{"formula": "trigonal In4Ga4Se7Te", "sg": "P3m1, No. 156", "xc": "rev-vdW-DF2", "heat of formation [eV atom⁻¹]": -0.5}